Calculated properties

## CuGaS2 in Ima2, no. 46
DFT-PBEsol results
volume of the conventional unit cell: 597.0 Å³
number of formula units Z: 8

## InAl5N6 in P3m1, no. 156
PET-MAD-S 1.6 (machine-learned potential) results
unit cell volume (12 atoms): 134.8 Å³

## SrAl2S4 in I422, no. 97
PBEsol+D3(BJ) results
unit-cell volume: 306.5 Å³
number of formula units Z: 2

## VPb2 in P6222, no. 180
DFT-PBEsol results
remark: not the ground state
cell volume (Z = 3): 198.7 Å³

## C15 TaBe2
DFT-PBEsol results
unit cell volume (Z = 8): 271.4 Å³

## Ba2CrO4 in I4/mmm
SevenNet-l3i5 (machine-learned potential) results
conventional cell volume (14 atoms): 219.5 Å³

## Ti3RuPd4 in P4/mmm, no. 123
DFT-r2SCAN results
unit-cell volume: 120.2 Å³
number of formula units Z: 1

## ZrAuCu in P-6m2
EAM (force field) results
conventional cell volume (3 atoms): 53.17 Å³
volume per atom: 17.72 Å³

## ordered Mg0.5Cd0.5SiAs2 in Ama2, no. 40
DFT-r2SCAN results
unit cell volume: 771.8 Å³
number of atoms in the cell: 32

## CsCl-type TiRe
AM05 results
cell volume V: 29.26 Å³
number of atoms in the cell: 2

## tetragonal BaO2 in I4/mmm
DFT-PBEsol results
volume of the unit cell (Z = 2): 96.14 Å³
volume per atom: 16.02 Å³

## pyrite-type OsSe2
DFT-r2SCAN results
unit cell volume (Z = 4): 213.9 Å³
volume per atom: 17.82 Å³

## K3RbSnGeAs4 in P1, no. 1
DFT-r2SCAN results
volume of the conventional unit cell: 332.1 Å³
number of formula units Z: 1

## Re3S4Te2 in P3m1, no. 156
rev-vdW-DF2 results
unit cell volume: 186.2 Å³
number of formula units Z: 1
volume per atom: 20.69 Å³

## stannite Cu2MnSnS4
DFT-PBE results
volume of the unit cell: 330.9 Å³
number of formula units Z: 2

## Ti2NbRu3 in P4/mmm, no. 123
MACE-MPA-0 (machine-learned potential) results
unit cell volume: 90.23 Å³
number of formula units Z: 1